Calculations on a platinum(II) sulfide (100) [P4_2/mmc]/CaZn2As2 (0001) [P-3m1] junction with r2SCAN+rVV10 with HSE06 band edges yield a valence-band offset (PtS minus CaZn2As2) of -0.526 eV and a conduction-band offset (PtS minus CaZn2As2) of -0.173 eV.
With r2SCAN and r2SCAN+rVV10, we obtain for Pb9TiO11 [P4] a refractive index n⊥ for polarisation normal to c of 2.552 and a refractive index nc (E ∥ c) of 2.338.
Calculations on Ti4InC3 [P63/mmc] with r2SCAN yield a mean interband ε″ (800–2500 nm) of 25.
Calculations on BaLa2In2O7 [P4_2/mnm] (at 300 kelvin) with r2SCAN yield a frequency below which phonons contribute 50% of κL in 100 nm grains of 55 cm^-1 and a frequency below which phonons contribute 90% of κL in 100 nm grains of 259 cm^-1.